DFT results

[r2SCAN+rVV10] Tl₂Te₃ (space group C2/c, monoclinic): F_vib including zero-point energy at 50 K = 8 meV per atom, F_vib including zero-point energy at 100 K = -6 meV per atom, F_vib including zero-point energy at 200 K = -49 meV per atom, F_vib including zero-point energy at 298 K = -105 meV per atom, F_vib including zero-point energy at 600 K = -320 meV per atom, F_vib including zero-point energy at 1000 K = -666 meV per atom
[HSE06 + SOC] junction between In₀.₂₅Al₀.₇₅As₀.₅₆₂₅P₀.₄₃₇₅ and GaAs (substrate: GaAs(001)): conduction band discontinuity ΔEc (positive if higher in GaAs) = -0.140 eV, valence band discontinuity ΔEv (positive if higher in In₀.₂₅Al₀.₇₅As₀.₅₆₂₅P₀.₄₃₇₅) = -0.559 eV, calculated Eg(In₀.₂₅Al₀.₇₅As₀.₅₆₂₅P₀.₄₃₇₅) = 2.003 eV, calculated Eg(GaAs) = 1.304 eV
[EV93] RbH₂I (space group Pmmn, orthorhombic): conduction-band effective mass = 0.80 mₑ
[DFT (r2SCAN)] Hf₂ZnSb₃ (space group P4̄m2, tetragonal): Fermi-level DOS including spin-orbit effects = 0.47 per eV per atom
[r2SCAN+rVV10] In₂HfSe₃ (space group P2₁/m, monoclinic): convex hull distance ΔE_hull = 47 meV per atom, cohesion energy = 4.29 eV per atom, density = 6.64 g/cm^3, E_form (SOC) = -0.939 eV per atom
[DFT (r2SCAN)] Sc₃InS₆ (space group R3, rhombohedral): spontaneous electric polarisation (Ps) = 60.1 μC/cm2, upper bound on the polarization switching barrier = 151 meV per atom, polar double-well depth (upper bound) = 151 meV per atom, upper limit of the intrinsic coercive field = 29.8 MV/cm, energy difference ΔE (non-polar reference minus polar structure) = 151 meV per atom
[DFT (r2SCAN)] Ca2Ni3Ge (space group P63/mmc): ΔHf = -0.3 eV per atom
[r2SCAN+rVV10] a-B₀.₅₁N₀.₄₁H₀.₀₈ (2.849 g/cc) (remark: a learned potential made the glass): harmonic phonon specific heat at 500 K = 1.40 J g⁻¹ K⁻¹, harmonic phonon specific heat at 600 K = 1.57 J g⁻¹ K⁻¹
[DFT (r2SCAN)] PdPt₂Ga₂ (space group R3̄m, rhombohedral): ratio of absorption cross-section to particle volume for a small sphere suspended in water at wavelengths of 400 to 700 nm = 21 μm²/μm³, ratio of absorption cross-section to particle volume for a small sphere suspended in water at wavelengths of 700 to 1350 nm = 4.8 μm²/μm³
[DFT (r2SCAN)] a-W₇₄N₂₁Al₅ (remark: a learned potential made the glass; not converged): Seebeck coefficient (300 K) = -4.9 uV/K
[WC] SrCa₂NAs (space group P4/mmm, tetragonal) (remark: doubtful: the gap is so narrow that the bands may be inverted): directional harmonic mean hole mass ⟨1/mh*⟩⁻¹ = 0.137 mₑ
[DFT (r2SCAN)] ScTaRuRh (space group F4̄3m, cubic): occupation n_4d per Rh atom = 8.3, occupied Rh 4d band center relative to the Fermi level = -3.69 eV
[r2SCAN+rVV10] a-HfO₂-MgO (33 mol% MgO, balance HfO₂) (remark: a learned potential made the glass): harmonic phonon specific heat at 100 K = 0.129 J g⁻¹ K⁻¹, harmonic phonon specific heat at 150 K = 0.198 J g⁻¹ K⁻¹, harmonic phonon specific heat at 200 K = 0.254 J g⁻¹ K⁻¹, harmonic phonon specific heat at 250 K = 0.295 J g⁻¹ K⁻¹, harmonic phonon specific heat at 300 K = 0.325 J g⁻¹ K⁻¹, harmonic phonon specific heat at 400 K = 0.364 J g⁻¹ K⁻¹
[r2SCANh] Fe₄Mo₃O₁₄ (space group I4̄2m, tetragonal) (remark: the magnetic order is undecided): net spin moment = 0.0 μB/atom
[DFT (r2SCAN)] Sc₄RhZnGa₂ (space group R3̄m, rhombohedral): elastic modulus c11 = 170 GPa, elastic modulus c12 = 69.4 GPa, elastic modulus c13 = 51.3 GPa, elastic modulus c33 = 197 GPa, elastic modulus c44 = 39.0 GPa, elastic modulus c14 = -19.8 GPa
[HISS] MgIn2SnN4 (space group Pmm2): calculated E_gap = 1.5 eV
[r2SCAN + SOC] Rb₃NaS₂ (space group Ibam, orthorhombic): energy separation of the spin-split valence bands = 0.00 meV, α (VB spin splitting) = 0.00 eV Å, conduction band spin-splitting energy = 0.00 meV, spin-splitting strength α in the conduction band = 0.00 eV Å
[r2SCAN+U+rVV10] Tl3CdMn2Cl9 (space group P-3m1): convex hull distance ΔE_hull = 30 meV per atom, density = 4.99 g/cm^3, E_form (SOC) = -1.354 eV per atom
[r2SCAN+U] Tl₂MgNiF₆ (space group Fm3̄m, cubic): calculated smallest valence-to-conduction band separation at the same k-point = 3.90 eV, calculated band-gap energy (incl. SOC) = 3.84 eV
[r2SCAN+rVV10] NbAsPCl₁₃ (space group Cmc2₁, orthorhombic): principal component of the electric field gradient at the niobium site = -0.91 ×10²¹ V/m², asymmetry parameter of the electric field gradient at Nb = 0.21, magnitude of the Nb quadrupole coupling constant = 7.01 MHz, position of the highest-frequency peak in the niobium NQR spectrum = 1.16 MHz, principal component of the electric field gradient at the arsenic site = -17.3 ×10²¹ V/m², asymmetry parameter of the electric field gradient at As = 0.14
[r2SCAN+rVV10] ML WSSe (Se side down) supported on Ta(111): unrelaxed work of adhesion = 1.17 J m-2, out-of-plane spacing between the 2D layer and the electrode = 2.33 Å, WF of the contact = 3.94 eV, vacuum level change (sheet-covered minus bare surface) = 0.821 eV
[DFT (r2SCAN)] ScIrPtZn (space group Pmmm, orthorhombic): interband imaginary permittivity ε″ at 0.5 eV = 19, interband imaginary permittivity ε″ at 0.75 eV = 20, interband imaginary permittivity ε″ at 1 eV = 33, interband imaginary permittivity ε″ at 1.25 eV = 49, interband imaginary permittivity ε″ at 1.5 eV = 42, interband imaginary permittivity ε″ at 2 eV = 26
[DFT (r2SCAN)] LaPd5 on GaSb(110): areal energy density of the interface = -0.53 J m-2
[DFT (PBEsol)] Nb2Pd (space group Fmmm), -0.5% biaxial strain in the (100) plane: cell volume per atom = 16 Å3/atom